* rhombohedral La3 O6 Y1 in R-3: r2SCAN, harmonic, at constant volume r2SCAN harmonic phonon heat capacity at 298 K 213 J/(mol K)
* Cu2STe in I-42d: PBEsol+DMFT γel 5.728 mJ/(mol K²)